compound	space group	case	method	remark	result	experiment
Mg2Pd5Bi	I4/mmm	-	DFT-r2SCAN	-	reflectance at a wavelength of 450 nm 57 %; reflectance at a wavelength of 550 nm 61 %; reflectance at a wavelength of 633 nm 63 %; reflectance at a wavelength of 650 nm 63 %	-
Bi3O3(AsO4)	R3m, rhombohedral	hole transport	r²SCAN+SOC	-	S at carrier concentration 1e+18 cm⁻³ and T = 600 K 787 μV/K; S at carrier concentration 1e+19 cm⁻³ and T = 600 K 589 μV/K; S at carrier concentration 1e+20 cm⁻³ and T = 600 K 390 μV/K; S at carrier concentration 1e+21 cm⁻³ and T = 600 K 192 μV/K	-
A15 trivanadium silicide	-	+1.5% axial strain in the [111] direction	DFT-r2SCAN	-	theoretical band gap 0.00 eV	unstrained V3Si (Pm-3n): band gap 0 eV (a metal, no gap)
BaCaTe2	R-3m	-	r²SCAN+rVV10	-	Ba root mean square displacement (1D RMSD) at 298 K 0.110 angstrom; Ca root mean square displacement (1D RMSD) at 298 K 0.115 angstrom; Te root mean square displacement (1D RMSD) at 298 K 0.107 angstrom	-
SrCuTaS4	P21/m	electrons	r²SCAN+SOC	-	S at carrier concentration 1e+18 cm⁻³ and T = 600 K -762 μV/K; S at carrier concentration 1e+19 cm⁻³ and T = 600 K -564 μV/K; S at carrier concentration 1e+20 cm⁻³ and T = 600 K -366 μV/K; S at carrier concentration 1e+21 cm⁻³ and T = 600 K -169 μV/K	-
LaCu3S3	R-3, rhombohedral	-	DFT-r2SCAN	-	energy above the convex hull 38 meV/atom; cohesive energy 4.53 eV/atom; crystallographic density Dx 5.37 g cm⁻³	-
ScRhAs	P-62m	(10-10) surface, 11.4 Å film	DFT-HSE06	doubtful: it includes the strain energy of another functional's geometry	surface energy 1.67 J m⁻²	-
SrAgO2	P4/mmm	-	optPBE-vdW	-	bulk modulus 94 GPa	-
K2HgNpS4	P2/m	-	r²SCAN+rVV10	-	magnetisation μ0M 0.17 T	-
Gd4Si3S12	R3c	at 300 K	DFT-r2SCAN	-	median mean free path of heat-carrying phonons 7.1 nm; median speed of heat-carrying phonons 1.7 km s⁻¹; κ-weighted median phonon relaxation time 4.6 ps	-
SrS2O6 (strontium dithionate)	R3, rhombohedral	-	r²SCAN+rVV10 and r²SCAN	-	max. longitudinal piezo coefficient e 0.14 C m⁻²; magnitude of the hydrostatic piezoelectric coefficient dh 6.7 pC/N; maximum piezoelectric coupling k² for the thickness mode 1.9 %; maximum thickness-shear electromechanical coupling coefficient k² 9.9 %; thin-film piezo coefficient e31f (max.) 0.25 C m⁻²; largest piezoelectric energy harvesting (PEH) figure of merit 1.7 GPa	-
Mg8Ni2Ir	C2/m, monoclinic	-	DFT-r2SCAN	-	unscreened free-carrier plasma energy ħω_p 4.60 eV; minimum Drude plasma frequency over polarization directions 4.07 eV; energy of the lowest-lying plasmon 12.88 eV; plasmonic FOM (−Re ε/Im ε) at 633 nm 0.34; solar energy absorption of an opaque layer 34 %; T_vis of a 10 nm film 24 %	-